r2SCAN gives InAl$_{7}$N$_{8}$ in Cm, no. 8 an electron polaron coupling constant α of 0.667, an electron polaron stabilization energy of 71 meV, an electron-polaron mass m$_{pol}$ of 0.34 m_0, a Fröhlich polaron coupling constant for holes of 2.01, a hole polaron binding energy of 216 meV and a hole-polaron mass m$_{pol}$ of 3.9 m_0.
r2SCAN gives WRu$_{2}$P in P4/mmm, no. 123 a computed bandgap of 0.00 eV.
PBEsol predicts that La3YTe4F4 in P2/m (remark: doubtful: the cell and its end members may not have kept one structure) has an energy of mixing ΔE$_{mix}$ (reference states: LaTeF and YTeF, both in space group R$\bar{3}$m) of 42.49 meV atom⁻¹.
HSE06 gives Cs$_{2}$AgYF$_{6}$ in Fm$\bar{3}$m, no. 225 a computed minimum direct energy gap of 5.58 eV and a computed E$_{g}$ (with SOC) of 5.25 eV.